First-principles data

MnLaSbO [P4/nmm], at 300 K | r2SCAN | percentage ratio of third-order to harmonic forces under classical thermal sampling 17 | percentage contribution of four-phonon processes to the scattering of heat-carrying phonons 7 | percentage of κ_lat carried by phonon coherences 1
apatite-type Ca5P3O12Br, at 300 K | r2SCAN | percentage ratio of third-order to harmonic forces under classical thermal sampling 14 | percentage contribution of four-phonon processes to the scattering of heat-carrying phonons 25 | percentage of κ_lat carried by phonon coherences 42
AlSc3O6 [Cmc2_1], at 300 K | r2SCAN | percentage ratio of third-order to harmonic forces under classical thermal sampling 14 | percentage contribution of four-phonon processes to the scattering of heat-carrying phonons 7 | percentage of κ_lat carried by phonon coherences 17
Sr3V2O3S4 [P63], at 600 K | r2SCAN | percentage ratio of third-order to harmonic forces under classical thermal sampling 24 | percentage contribution of four-phonon processes to the scattering of heat-carrying phonons 18 | percentage of κ_lat carried by phonon coherences 36
Ru2Si [Pnma], at 600 K | r2SCAN | percentage ratio of third-order to harmonic forces under classical thermal sampling 21 | percentage contribution of four-phonon processes to the scattering of heat-carrying phonons 9 | percentage of κ_lat carried by phonon coherences 9
GdCs3Sb2O6 [P-3m1], at 600 K | r2SCAN | percentage ratio of third-order to harmonic forces under classical thermal sampling 30 | percentage contribution of four-phonon processes to the scattering of heat-carrying phonons 19 | percentage of κ_lat carried by phonon coherences 18
Am2Ge2O7 [Fd-3m], at 600 K | r2SCAN | percentage ratio of third-order to harmonic forces under classical thermal sampling 18 | percentage contribution of four-phonon processes to the scattering of heat-carrying phonons 7 | percentage of κ_lat carried by phonon coherences 17
Al2Ba3As4 [Pnma], at 300 K | r2SCAN+rVV10 | percentage ratio of third-order to harmonic forces under classical thermal sampling 20 | percentage contribution of four-phonon processes to the scattering of heat-carrying phonons 5 | percentage of κ_lat carried by phonon coherences 12